Simulation summary

When rhombohedral Ti2PdAl3 [R-3m] is calculated with PET-OMat-S (machine-learned potential), the softest optical mode frequency at q = 0 (negative if unstable) is 107.5 cm-1. When V6GaAl5 [Immm] is calculated with DFT-r2SCAN, the DOS at EF is 0.36 per eV per atom. We ran r2SCAN+rVV10 on monoclinic Dy4N2Te3 [P21/c] and found that its conduction-band effective mass is 1.70 m0. When a Re-on-Ti substitution in rocksalt TiN (1 in every 16 substituted) is calculated with DFT (LDA), the electronic DOS in a window of about ±0.4 eV centered on the Fermi energy is 0.451 states/eV per atom. When rhombohedral Sc8Ge3SeS4 [R-3m] is calculated with DFT-r2SCAN, the plasma frequency is 3.74 eV, the r.m.s. Fermi speed is 6.57 ×10⁵ m/s and the ρ·λ is 23.3 ×10⁻¹⁶ Ω m². When ZnO(10-10) contacted by Ir2P is calculated with r2SCAN with HSE06 band edges (remark: this method failed its lab check), the n-type barrier height is 0.20 eV and the p-type barrier height is 2.30 eV. We ran r2SCAN with spin–orbit coupling on hexagonal Ni7Pd [P-6m2] and found that its spin part of the magnetisation is 0.75 T. When rhombohedral La2IrZn16 [R3m] is calculated with DFT-r2SCAN, the 5d orbital population per La atom (occupied states) is 3.2, the lanthanum 5d band centre (filled states only, Fermi level at zero) is -2.07 eV, the 4f orbital population per La atom (occupied states) is 0.2, the lanthanum 4f band centre (filled states only, Fermi level at zero) is -1.59 eV, the 5d orbital population per Ir atom (occupied states) is 8.5 and the iridium 5d band centre (filled states only, Fermi level at zero) is -2.41 eV. When cubic MgZr3C [Pm-3m] is calculated with DFT-r2SCAN, the C11 is 263 GPa, the C12 is 55.2 GPa and the C44 is 80.3 GPa. When Au4Ga3Bi3 [P3m1] (-0.5% biaxial strain in the (0001) plane) is calculated with DFT-PBEsol, the electronic DOS in a window of about ±0.2 eV centered on the Fermi energy is 0.395 states/eV per atom, the ΔE vs. the undeformed cell is 0.319 meV per atom and the average in-plane normal stress (+ tensile, − compressive) is -0.486 GPa. We ran r2SCAN with HSE06 band edges on an O monovacancy in trigonal Ca2MgO3 [P-3m1] (Wyckoff 2d, x = 1/3, y = 2/3, z = 0.85) (remark: further charges may be stable) and found that its unpaired-electron count n_unp at a net charge of +2 is 0.00, its unpaired-electron count n_unp at a net charge of +1 is 1 and its unpaired-electron count n_unp at a net charge of 0 is 0.00. When monoclinic ZrTaS4 [Cm] is calculated with r2SCAN+D3(BJ), the electronic DOS in a window of about ±0.2 eV centered on the Fermi energy is 0.833 states/eV per atom.